We ran r²SCAN on KBS4O12Cl4 [Cc] and found that its hole effective mass along a direction 7° from [101] is 7.2 m_0.
We ran PBE0 on ZnHfF6 [Fm-3m] and found that its ΔHf is -3.43 eV atom⁻¹.
We ran r²SCAN on Co2Ni3 [C2/m] and found that its net spin moment is 1.16 μ_B/atom.
When H₆O₂KAlF₆ [Pa3̄] is calculated with r²SCAN, the bulk modulus B is 35 GPa.
When Ni₂Y₅ [C2/c] is calculated with r²SCAN, the bulk modulus B is 55 GPa.
When melt-quenched amorphous Si₁₈.₂Ta₉.₄Sc₄.₉O₆₇.₄ is calculated with a learned potential, the mass density (ρ) is 3.861 g cm⁻³, the number density n is 66.037 atoms/nm³ and the average cation coordination number is 4.573.
We ran r²SCAN on MnY₂B₁₀ [Pbam] and found that its electronic density of states at the Fermi level N(EF) is 0.18 per eV per atom.
We ran r2SCAN+rVV10 with HSE06 band edges on R-3c AlF3(0001) on R-3c CaCO3(10-14) and found that its Ev(AlF₃) - Ev(CaCO₃) is -3.73 eV and its Ec(AlF₃) - Ec(CaCO₃) is -0.118 eV.
When Rb2NaZnBi2 [Ibam] is calculated with r2SCAN+rVV10, the net spin magnetisation including spin-orbit coupling is 0.00 μB per formula unit.
When Pd₃NiCo [P2₁/m] is calculated with r2SCAN + spin-orbit coupling, the magnetization due to electron spin is 0.67 T.
We ran r2SCAN shifted to the HSE06 gap on InCdAgF₆ [P4₂nm] and found that its static refractive index n(0) is 1.54, its ε∞ is 2.36, its real part of the complex refractive index at 589 nm is 1.55, its Δn(λ → ∞) is 0.018, its refractive-index anisotropy at 589 nm is 0.018 and its Abbe's number is 44.
When Be on Al's site in 4H-AlN [P63mc] (site 2b at 1/3 2/3 0.25, in the growth that favours it most) is calculated with r2SCAN with HSE06 band edges (remark: further charges may be stable), the formation energy with the Fermi level at midgap is 1.21 eV.
We ran r²SCAN on Zn₂SrBaO₂Se₂ [P3m1] and found that its F_vib(50 K) is 35 meV atom⁻¹, its F_vib(100 K) is 31 meV atom⁻¹, its F_vib(200 K) is 11 meV atom⁻¹, its F_vib(298 K) is -19 meV atom⁻¹, its F_vib(600 K) is -152 meV atom⁻¹ and its F_vib(1000 K) is -388 meV atom⁻¹.
We ran r2SCAN+rVV10 on IrAg₃Cl₇ [Cm] and found that its dNN(Ir–Cl) is 2.31 angstrom and its dNN(Ag–Cl) is 2.48 angstrom.
When Mn₅Sb₄ [P6̄m2] is calculated with r²SCAN, the Js is 1.14 T and the spin polarization P at the Fermi energy is -30 %.
We ran GGA-PBEsol on the (112̄0) AuBa₂N surface [R3̄m] (10.0 Å film) and found that its surface IP is 2.62 eV.